Simulation summary

crystal & symmetry & system & theory & remark & formation energy with Fermi level in mid gap [eV] \\
\hline
BiInS$_2$Te & P2$_1$/m & Sn substitutional on Bi, in the growth that favours it most & r2SCAN+rVV10 with HSE06 band edges & further charges may be stable & 0.36 \\
AgAuBa$_4$O$_6$ & Cmcm & F substitutional on O, site 8g at 0.16 0.4 0.25, in the growth that favours it most & r2SCAN with HSE06 band edges & further charges may be stable & 1.38 \\
Zn3SeS2 & Cc & Zn vacancy, site 4a at 0.02 0.24 0.5, in the growth that favours it most & r2SCAN with HSE06 band edges & - & 1.22 \\
Ba5Pt2O9 & P321 & Ba vacancy, site 1a at 0 0 0, in the growth that favours it most & r2SCAN with HSE06 band edges & further charges may be stable & -0.49 \\
NbS4 & C2/c & O on S's site, site 8f at 0.23 0.31 0.76, in the growth that favours it most & r2SCAN+rVV10 with HSE06 band edges & further charges may be stable & 1.60 \\
zinc-blende GaAs & F-43m & Cd on Ga's site, in the growth that favours it most & r2SCAN with HSE06 band edges & - & 0.33 \\
Bi2Si3O9 & P63/m & N on O's site, site 12i at 0.08 0.66 0.61, in the growth that favours it most & r2SCAN with HSE06 band edges & - & 2.91 \\
Ag3AuSe2 & I4132 & Sr on Ag's site, in the growth that favours it most & r2SCAN with HSE06 band edges & - & 1.02 \\
B$_3$O$_8$Rb$_2$Sb & P2$_1$/c & Si substitutional on Sb, in the growth that favours it most & r2SCAN with HSE06 band edges & further charges may be stable & 2.22 \\
delafossite CuO$_2$Rh & R$\bar{3}$m & O vacancy, in the growth that favours it most & r2SCAN with HSE06 band edges & further charges may be stable & 1.52 \\
ordered Ga$_{0.8}$Al$_{0.2}$Sb & R3m & Al antisite on the Ga site, site 3a at 0 0 0.2, in the growth that favours it most & r2SCAN+rVV10 with HSE06 band edges & - & 0.03 \\
SrMgP3O2N5 & P21/c & Li on Sr's site, in the growth that favours it most & r2SCAN with HSE06 band edges & further charges may be stable & 0.76 \\